[r2SCAN+rVV10] rhombohedral AgTlB2Br8 (space group R-3, rhombohedral): electric field gradient V_zz at Tl = -1.26 ×10²¹ V/m², EFG asymmetry parameter η at the Tl site = 0.00, electric field gradient V_zz at Ag = -1.42 ×10²¹ V/m², EFG asymmetry parameter η at the Ag site = 0.00, electric field gradient V_zz at B = -0.156 ×10²¹ V/m², EFG asymmetry parameter η at the B site = 0.00
[r2SCAN] α-quartz SiO2, Sb_i diffusion, triply positive (remark: The lowest form's or the saddle's largest moves, in the smaller cell and then in HSE06, add up to over 0.8 Å, so HSE06's value is less sure): [0 0 1] migration barrier = 0.64 eV, migration barrier ΔE_m in all three dimensions (upper limit) = 1.75 eV
[r2SCAN] orthorhombic Sn2RuMg8 (space group Immm, orthorhombic): reflectance at a wavelength of 450 nm = 63 %, reflectance at a wavelength of 550 nm = 63 %, reflectance at a wavelength of 633 nm = 58 %, reflectance at a wavelength of 650 nm = 57 %
[r2SCAN] orthorhombic Bi2BaS4 (space group Pnma, orthorhombic), (011) surface: surface formation energy = 0.44 J/m^2
[r2SCAN] cubic RhPTe (space group P213, cubic), for T = 600 K: cutoff frequency for 50% of the phonon heat transport in 100 nm grains = 82 cm⁻¹, cutoff frequency for 90% of the phonon heat transport in 100 nm grains = 141 cm⁻¹
[r2SCAN+rVV10] triclinic MoNb5Ag4O15F5 (space group P1, triclinic): formation energy = -2.35 eV per atom
[r2SCAN] trigonal NbZrCAs (space group P-3m1, trigonal): compression modulus = 192 GPa
[optB88-vdW] trigonal ordered TiS1.25Te0.75 (space group P3m1, trigonal) (remark: doubtful: it includes the strain energy of another functional's geometry): formation energy = -1.19 eV per atom
[HSE06 + SOC] Rb3BAs2 (space group C2/c), electrons: thermopower at 300 K for a doping level of 1e+18 cm⁻³ = -400 μV K⁻¹, thermopower at 300 K for a doping level of 1e+19 cm⁻³ = -211 μV K⁻¹, thermopower at 300 K for a doping level of 1e+20 cm⁻³ = -95 μV K⁻¹, thermopower at 300 K for a doping level of 1e+21 cm⁻³ = -38 μV K⁻¹
[r2SCAN] BaCuAsF (space group P4/nmm): position of the reflectivity dip = 450 nm, reflectance at the dip = 18 %
[r2SCAN with HSE06 band edges] monoclinic K4B10O19H4 (space group C2/c, monoclinic), potassium vacancy, frac. coords [0.22, 0.39, 0.35], Wyckoff symbol 8f (remark: further charges may be stable): ZPL (e⁻ capture at q = 0) = 4.69 eV, d_FC (electron capture, initial charge state 0) = 2.40 eV, average vibrational quantum for electron capture by a centre of charge 0 = 123 meV, lower limit of the Huang-Rhys parameter for electron capture at q = 0 = 19.5, classical barrier for nonradiative electron capture in the 0 charge state = 0.55 eV, PL band maximum ħω_max for radiative capture of a CBM electron in charge state 0 = 2.29 eV
[PBEsol] orthorhombic CuPdMgO4 (space group Imma, orthorhombic), zinc substitutional on copper, on 1 of 4 sublattice sites (remark: doubtful: the moment doesn't fit the electron count, so bands are partly filled on this k-mesh): net spin magnetisation per cell = 2.817 μ_B, maximum site-projected spin moment = 0.587 μ_B
[SevenNet-l3i5 (machine-learned potential)] Ge2Sn4Se5Te (space group P3m1), -1.5% biaxial strain in the (11-20) plane: softest optical mode frequency at q = 0 (negative if unstable) = 23.99 cm⁻¹
[r2SCAN+U shifted to the HSE06 gap] tetragonal MnZn3O4 (space group I-42m, tetragonal): n_∞ = 2.00, ε_inf = 4.00, refractive index at 589 nm = 2.15, long-wavelength refractive-index anisotropy = 0.008, birefringence (λ = 589 nm) = 0.075, direct optical absorption onset E_onset at 1 μm⁻¹ = 1.80 eV
[r2SCAN] tetragonal InZr2YN (space group P4/mmm, tetragonal): first-neighbor distance r(Zr–N) = 2.25 Å, first-neighbor distance r(Y–N) = 2.40 Å, first-neighbor distance r(Y–In) = 3.19 Å
[r2SCAN with HSE06 band edges] tetragonal Al2BeSiN4 (space group I-42m, tetragonal), boron substitutional on silicon (remark: further charges may be stable): number of unpaired electrons per defect of charge +2 = 1, number of unpaired electrons per defect of charge 0 = 1, number of unpaired electrons per defect of charge -1 = 0.00
[r2SCAN] cubic Ag3Na4CsF12 (space group Im-3, cubic): density of states at the Fermi energy = 0.76 per eV per atom
[r2SCAN+rVV10 with HSE06 band edges] Sn(IO3)4 (space group P-1), interstitial Sn, in equilibrium with the phases into which the crystal would decompose (remark: further charges may be stable): formation energy at the VBM for charge state +4 = -2.69 eV, formation energy at the VBM for charge state +1 = 4.19 eV, formation energy at the VBM for charge state 0 = 5.51 eV
[r2SCAN with HSE06 band edges] tetragonal AlZn2CuS4 (space group I-42m, tetragonal), fluorine substitutional on sulfur, at the defect's most favorable μ limit: formation energy with the Fermi level at midgap = 2.09 eV
[r2SCAN] orthorhombic Al2Cu (space group Pnma, orthorhombic): plasma frequency ω_p = 7.76 eV, Fermi-surface rms average of v_F = 11.2 ×10⁵ m/s, product of resistivity and mean free path = 9.61 ×10⁻¹⁶ Ω m², lowest plasma frequency ω_p = 5.84 eV, largest principal plasma frequency = 8.73 eV, product of resistivity and electron mean free path along the most favourable axis = 7.67 ×10⁻¹⁶ Ω m²
[rev-vdW-DF2] hexagonal ZnSr3Ge3Si2 (space group P-62m, hexagonal): mean density of states in a window of roughly ±0.2 eV centred on E_F = 0.328 states/eV per atom
[PBEsol] monoclinic YLuO4 (space group Cm, monoclinic): volume = 12.3 A^3/atom
[r2SCAN] RbIn3Cr2O8(OH)6 (space group R-3m): compression modulus = 38 GPa
[PET-OMat-S (machine-learned potential)] cubic MnSc6GeN (space group F-43m, cubic): G_Hill = 40.30 GPa, E_Hill = 103.7 GPa, C11 = 121.5 GPa, C12 = 61.14 GPa, C44 = 48.91 GPa, Poisson's ratio (Voigt–Reuss–Hill average) = 0.287